Computed values

Compound; Space group; Method; Remark; Net magnetic moment [μB/formula unit]
monoclinic MoO2; P21/c; r²SCAN; the magnetic order is undecided; 0.00
Ag2Mg2FeAs3O12; C2/c; r2SCAN+U; -; 0.00
Pd9CrSc2; P4/mmm; AM05; other calculations of this phase find no net moment; 2.50
PtSbS; P2_13; r2SCAN+rVV10; -; 0.00
MgV4O10; P-1; r2SCAN+U; the magnetic order is undecided; 2.00
gupeiite (triiron silicide); -; HSE; doubtful: the run may have ended in a false, metastable or unconverged electronic or spin state; 8.42
NbBi3O8; Pc; r2SCAN+rVV10; -; 0.00
FeTi2As; P2_1/m; r²SCAN; -; 0.00
WCrS4; P-6m2; r2SCAN+rVV10; -; 0.00
B2 TaRu; Pm-3m; r²SCAN; -; 0.5
ThGeF8; Pm; r2SCAN+rVV10; -; 0.00
Ag3PdNi4; Fmmm; r²SCAN; another spin order may be lower; 2.65
IrSr6Na2; Fm-3m; r2SCAN+rVV10; the magnetic order is undecided; 0.35
PaBiRb2O6; Fm-3m; r2SCAN+rVV10; -; 0.00
Zr4BSe3; P-3m1; r²SCAN; -; 0.00
CaSiF6; R-3m; HSE; -; 0.00
CaMg2OsH8; P-3m1; r²SCAN; -; 0.00
Al2Ba2Te5; Pbca; r²SCAN; -; 0.00
Sr2ZrSe4; P63/mmc; r²SCAN; -; 0.00
ZrY2Se5; Pnma; r²SCAN; -; 0.00
TlU3O9; P6/mmm; r²SCAN; the magnetic order is undecided; 1.00
Be7O4N2; P63/mmc; r2SCAN+rVV10; -; 0.00
NbBa2N3; C2/c; r²SCAN; -; 0.00
In8CdMg7Se16S4; P3m1; HSE06+D3; -; 0.00
Cr3As2O8; P-1; r2SCAN+rVV10; not the ground state; 12.00
YRhBi; Pnma; r²SCAN; -; 0.00
Dion–Jacobson Ta3Sr2RbO10; -; r²SCAN; -; 0.00
Ru2CuLiO6; Cm; r²SCAN; -; 0.00
Y2GeCl2; R-3m; r2SCAN+rVV10; -; 0.00
vanadium(IV) oxide (VO2); P2_1/c; SCAN; -; 1.00
CrV5; Cmmm; r²SCAN; -; 1.22
MgCd2ZnGe4N8; P1; HSE06+D3; -; 0.00